| formula | space group | case | theory | Seebeck coefficient at 600 K (doping 1e+18 per cm³) [μV/K] | Seebeck coefficient at 600 K (doping 1e+19 per cm³) [μV/K] | Seebeck coefficient at 600 K (doping 1e+20 per cm³) [μV/K] | Seebeck coefficient at 600 K (doping 1e+21 per cm³) [μV/K] |
|---|---|---|---|---|---|---|---|
| Ag(XeF2)2(PF6) | I4/mcm | electron transport | HSE06 + spin-orbit coupling | -684 | -486 | -293 | -125 |